DFT results

triclinic Pd4Ge (P-1), interstitial helium by r2SCAN meta-GGA → E_bind (single He interstitial) -2.81 eV, excess volume of the cell with one added He atom over the pristine cell 11.7 Å³, total magnetic moment of the cell with one extra He atom relative to the pristine cell 0.00 Bohr magnetons
Mn3Fe2Ge3 (P63/mcm), interstitial He by r2SCAN meta-GGA → E_bind (single He interstitial) -2.57 eV, excess volume of the cell with one added He atom over the pristine cell 12.9 Å³, total magnetic moment of the cell with one extra He atom relative to the pristine cell 1.29 Bohr magnetons
monoclinic VTi5C5 (C2/m), interstitial helium by r2SCAN meta-GGA → E_bind (single He interstitial) -2.74 eV, excess volume of the cell with one added He atom over the pristine cell 3.8 Å³, total magnetic moment of the cell with one extra He atom relative to the pristine cell 0.00 Bohr magnetons